First-principles data

Compound & Symmetry & Case & Theory & Result \\
\hline
Ba2BiV3O11 & P21/c & - & r²SCAN & Bader volume averaged over Ba sites 24.4 Å³; Bader volume averaged over Bi sites 18.1 Å³; Bader volume averaged over V sites 7.5 Å³; Bader volume averaged over O sites 16.0 Å³ \\
Np$_{3}$CrRb$_{3}$Se$_{8}$ & No. 166 & - & r2SCAN+rVV10 & neptunium 5f band centre (filled states only, Fermi level at zero) -0.95 eV; number of electrons in occupied 4p states per Se atom 4.7; selenium 4p band centre (filled states only, Fermi level at zero) -2.72 eV \\
SnY$_{4}$Te$_{4}$ & No. 12 & -0.75% equibiaxial strain in (100) & GGA-PBEsol & mean atomic volume 30.9 Å^3/atom \\
ordered W$_{0.5}$Mo$_{0.5}$SeS & No. 164 & evaluated at temperature T = 300 K & r2SCAN+rVV10 & grain-interior phonon thermal conductivity parallel to a at 100 nm grain size 31 W m⁻¹ K⁻¹; lattice thermal conductivity κ$_{L}$ of an individual 100 nm crystallite along the b axis 31 W m⁻¹ K⁻¹; phonon thermal conductivity in the c direction inside one 100 nm grain 0.58 W m⁻¹ K⁻¹ \\